DFT results

* Ti2RuNi2Si5 (P4/mmm): r2SCAN+rVV10 computed electronic band gap 0.0 eV